Computed values

compound & space group & case & method & remark & result & experiment \\
\hline
wolframite-type FeWO$_4$ & - & - & RPBE & - & E$_{form}$ -1.63 eV/atom & formation enthalpy -1155 kJ/mol, or -1.9951 eV/atom (298 K) \\
FeCo2Ni2 & R3m & +1.5% biaxial strain in the (0001) plane & MEAM (force field) & - & cell volume per atom 11.4 Å3/atom & - \\
Ca3EuMn2O8 & P4mm & - & r²SCAN+U & - & ħω_p 2.50 eV; r.m.s. Fermi speed 2.24 ×10⁵ m/s; resistivity–mean free path product (ρλ) 42.7 ×10⁻¹⁶ Ω m²; minimum plasma frequency 0.03 eV; largest principal value of ω$_p$ 3.06 eV; resistivity–mean free path product along the best axis 28.5 ×10⁻¹⁶ Ω m² & - \\
monoclinic AgCu$_2$Sc$_3$Se$_6$ & C2/m, no. 12 & - & r2SCAN meta-GGA & - & crystallographic density D$_x$ 5.46 g cm⁻³; E$_{hull}$ (compound itself excluded from the hull) 18 meV/atom; cohesive energy 4.43 eV/atom & - \\
monoclinic Li$_4$NiFeO$_6$ & C2, no. 5 & - & HSE06 hybrid DFT & - & calculated E$_g$^dir 2.72 eV & - \\
NaCl-type lanthanum bismuthide (100) on a monoclinic neodymium phosphate (001) substrate & - & - & r²SCAN+rVV10 & this method failed a lab check: work of separation & W$_{sep}$ 0.99 J/m^2 & - \\
alpha-Ga$_2$O$_3$ & R$\bar{3}$c, no. 167 & holes & PBEsol on HSE06 bands & The power factor isn't converged with the carriers' mesh of wavevectors & high-energy cut-off of the phonon spectrum 88 meV & - \\
monoclinic Sr$_2$EuUO$_6$ & P2$_1$/c, no. 14 & - & r2SCAN meta-GGA & - & minimum uranium–oxygen bond distance d$_{min}$ 2.12 Å; minimum europium–oxygen bond distance d$_{min}$ 2.35 Å; minimum strontium–oxygen bond distance d$_{min}$ 2.50 Å & - \\
trigonal Mg$_2$CdO$_3$ & P$\bar{3}$m1, no. 164 & - & r2SCAN meta-GGA & - & E_above_hull 53 meV/atom; cohesive energy 4.52 eV/atom; crystallographic density D$_x$ 5.49 g cm⁻³ & - \\
orthorhombic Nd$_2$Ti$_3$O$_8$Cl$_2$ & Pbcn, no. 60 & - & r2SCAN meta-GGA & 4f levels left out & E_above_hull 0.0 meV/atom; crystallographic density D$_x$ 4.85 g cm⁻³ & - \\
orthorhombic Ca$_3$Pd$_3$Pt & Cmcm, no. 63 & - & r2SCAN meta-GGA & - & average QTAIM charge of Ca 1.37 e; average QTAIM charge of Pd -1.01 e; average QTAIM charge of Pt -1.09 e & - \\
Zn4Ta2O9 & P-3c1 & - & r2SCAN meta-GGA & - & Pugh's ductility index (B/G) 3.11; compressional wave velocity 5.72 km/s; transverse sound velocity 2.71 km/s; v$_m$ 3.05 km/s; Θ$_D$ 409 K; κ$_L$,min 1.3 W m⁻¹ K⁻¹ & - \\
monoclinic ZnNb$_2$Se$_4$ & C2/m, no. 12 & - & r2SCAN meta-GGA & - & stiffness matrix element C$_{44}$ 61.5 GPa; stiffness matrix element C$_{55}$ 35.9 GPa; stiffness matrix element C$_{66}$ 12.5 GPa; stiffness matrix element C$_{15}$ -4.0 GPa; stiffness matrix element C$_{25}$ 8.8 GPa; stiffness matrix element C$_{35}$ -4.7 GPa & - \\
rhombohedral Cs$_4$PtP$_2$ & R$\bar{3}$m, no. 166 & - & r²SCAN+rVV10 & - & average QTAIM charge of Cs 0.71 e; average QTAIM charge of Pt -0.78 e; average QTAIM charge of P -1.04 e & - \\
orthorhombic HgCd$_3$Se$_4$ & Pmn2$_1$, no. 31 & interstitial Se & r²SCAN+rVV10 with HSE06 band edges & - & unpaired electron count at charge +2 0.00; unpaired electron count at charge +1 1; unpaired electron count at charge 0 0.00 & - \\
cubic CaF$_2$ & Fm$\bar{3}$m, no. 225 & Na-O pair ($\mathrm{Na_{Ca}}$–$\mathrm{O_{F}}$) & r2SCAN meta-GGA & the host may rearrange around Na_Ca–O_F(0); the host may rearrange around O_F(+1) & association energy ($\mathrm{Na_{Ca}}$[−] + $\mathrm{O_{F}}$[+] -> ($\mathrm{Na_{Ca}}$–$\mathrm{O_{F}}$)[0], positive if bound) 0.92 eV & - \\